Task: estimate the r2SCAN+U result for GaAlCr<sub>2</sub>O<sub>6</sub> (space group #146).
Answer: S<sub>vib</sub> at 50 K 3 J/(mol K), S<sub>vib</sub> at 100 K 18 J/(mol K), S<sub>vib</sub> at 200 K 73 J/(mol K), S<sub>vib</sub> at 298 K 133 J/(mol K), S<sub>vib</sub> at 600 K 275 J/(mol K) and S<sub>vib</sub> at 1000 K 394 J/(mol K)

Task: estimate the r²SCAN result for Ti6MoRu5 (space group Immm).
Answer: energy above hull (E<sub>hull</sub>) 14 meV per atom, cohesive energy 6.15 eV per atom, density of states at the Fermi level 0.42 per eV per atom, band-structure Sommerfeld coefficient γ<sub>band</sub> 11.9 mJ/(mol K²) and theoretical density 8.43 g/cm^3